First-principles data

| Crystal | Space group | Theory | Result |
|---|---|---|---|
| MgCd2S3 | Imm2 | r2SCAN with spin–orbit coupling | valence split off energy 0.055 eV; valence spin splitting 0.00 meV; conduction spin splitting 0.00 meV |
| BeSe (beryllium selenide) | P-3m1, No. 164 | r2SCAN with spin–orbit coupling | valence split off energy 0.43 eV; valence spin splitting 0.00 meV; valence spin splitting coefficient α 0.00 eV Å; conduction spin splitting 0.00 meV; conduction spin splitting coefficient α 0.00 eV Å |
| AsCa2CdP | Cmc21, No. 36 | r2SCAN with spin–orbit coupling | valence split off energy 0.13 eV; valence spin splitting 0.00 meV; valence spin splitting coefficient α 0.12 eV Å; conduction spin splitting 0.00 meV; conduction spin splitting coefficient α 0.06 eV Å |
| Mg2P4SiSn | I-4, No. 82 | r2SCAN with spin–orbit coupling | valence split off energy 0.069 eV; valence spin splitting 0.00 meV; conduction spin splitting 0.00 meV |
| AcFS | P4/nmm, No. 129 | r2SCAN with spin–orbit coupling | valence split off energy 0.33 eV; valence spin splitting 0.00 meV; valence spin splitting coefficient α 0.00 eV Å; conduction spin splitting 0.00 meV; conduction spin splitting coefficient α 0.00 eV Å |
| Li3LaY2Se6 | C2/m | r2SCAN with spin–orbit coupling | valence split off energy 0.40 eV; valence spin splitting 0.00 meV; valence spin splitting coefficient α 0.00 eV Å; conduction spin splitting 0.00 meV; conduction spin splitting coefficient α 0.00 eV Å |
| Ca5Se4S | Immm | r2SCAN with spin–orbit coupling | valence split off energy 0.36 eV; valence spin splitting 0.00 meV; valence spin splitting coefficient α 0.00 eV Å; conduction spin splitting 0.00 meV; conduction spin splitting coefficient α 0.00 eV Å |
| TiRuIrGa | F-43m | r2SCAN with spin–orbit coupling | valence split off energy 0.053 eV; valence spin splitting 21 meV; conduction spin splitting 0.00 meV |